crystal; symmetry; case; functional; remark; result; lab value
triclinic C4H10Se; P1; biaxially strained by +1% in the (010) plane; r2SCAN; -; hole conductivity effective mass (directional harmonic mean) 4.040 m_e; -
tetragonal AuCuBa4As2; P4/mmm; superlattice with 1/1 periodicity; PBEsol; doubtful: the gap is so narrow that the bands may be inverted; hole conductivity effective mass (directional harmonic mean) 0.172 m_e; -
rhombohedral tungsten hexachloride (WCl6); R-3; external pressure of 1.5 GPa; r2SCAN+D3(BJ); -; hole conductivity effective mass (directional harmonic mean) 0.972 m_e; -
hexagonal neon (Ne); P6_3/mmc; -; LDA; doubtful; hole conductivity effective mass (directional harmonic mean) 4.071 m_e; -
cubic KCsGeCl6; F-43m; -; TM; doubtful; hole conductivity effective mass (directional harmonic mean) 1.528 m_e; -
rhombohedral AuBa2S2Br; R-3m; -; vdW-DF; -; hole conductivity effective mass (directional harmonic mean) 3.073 m_e; -
rhombohedral ordered Mg0.4Zn0.6S0.8Te0.2; R3m; -; LDA; doubtful: the gap is so narrow that the bands may be inverted; hole conductivity effective mass (directional harmonic mean) 0.335 m_e; -
monoclinic PbSbSe2I; C2/m; external pressure of 6 GPa; PBEsol; -; hole conductivity effective mass (directional harmonic mean) 0.380 m_e; -
tetragonal ordered SrSn0.5Ge0.5P2; I-4; -; GLLB-SC; -; hole conductivity effective mass (directional harmonic mean) 0.405 m_e; -
Al2SbAs; Cmmm; 1 + 1 superlattice; r2SCAN+D4; -; "hole conductivity effective mass (directional harmonic mean) 0.362 m_e; 50th-percentile optical transition energy 4.376 eV"; -
tetragonal MnLiBr4; I-4; -; PBEsol; doubtful; hole conductivity effective mass (directional harmonic mean) 2.462 m_e; -
wurtzite GaP; P63mc; -; SCAN; -; hole conductivity effective mass (directional harmonic mean) 0.273 m_e; GaP (cubic, F-43m): hole mass = 0.6 m_e
monoclinic AlInBP3; Cm; -; PBEsol; -; "hole conductivity effective mass (directional harmonic mean) 0.274 m_e; modulus of rigidity (Hill average) 53.90 GPa; VRH Young's modulus 135.9 GPa; Hill-averaged Poisson ratio 0.260; empirical Vickers hardness estimate 8.139 GPa"; -
orthorhombic Ga2ScN3; Imm2; -; PBEsol; doubtful; hole conductivity effective mass (directional harmonic mean) 1.958 m_e; -
KAg3ZrSe2S2; Cmm2; +3% biaxial strain in the (001) plane, other dimensions held; r2SCAN; -; "hole conductivity effective mass (directional harmonic mean) 0.828 m_e; ΔE vs. the undeformed cell 10.58 meV/atom; avg. in-plane stress (+ = tension) 1.924 GPa"; -
monoclinic C8H2Cl4O4; C2/m; -; vdW-DF2; doubtful; hole conductivity effective mass (directional harmonic mean) 4.463 m_e; -
rhombohedral BSeF; R3m; -; mTASK; doubtful; hole conductivity effective mass (directional harmonic mean) 0.310 m_e; -
trigonal Pt3HfS6Se2; P3m1; -; optPBE-vdW; -; hole conductivity effective mass (directional harmonic mean) 1.378 m_e; -
monoclinic ordered InSe0.75S0.25; Cm; -; r2SCAN+D3(BJ); -; hole conductivity effective mass (directional harmonic mean) 0.264 m_e; -
monoclinic CeK2I5Br; Cm; -; PBEsol; doubtful; hole conductivity effective mass (directional harmonic mean) 1.194 m_e; -
cubic cesium lithium sulfate (CsLiSO4); F-43m; -; PBEsol; doubtful; hole conductivity effective mass (directional harmonic mean) 2.789 m_e; -
triclinic C6H22F4N2Sn; P-1; -; mBEEF; doubtful; hole conductivity effective mass (directional harmonic mean) 6.319 m_e; -
monoclinic ordered PdGeS2Te0.5Se0.5; Cm; -; rev-vdW-DF2; -; "hole conductivity effective mass (directional harmonic mean) 0.949 m_e; E_mix (ref. PdGeS2Se and PdGeS2Te, both C2/m) 2.243 meV/atom"; -
monoclinic C4H14Br2CoN2O6; P2_1/c; cell parameters taken from C4H14Cl2CoN2O6; HSE06; -; "hole conductivity effective mass (directional harmonic mean) 2.634 m_e; maximum atom-resolved spin moment 2.694 μ_B"; -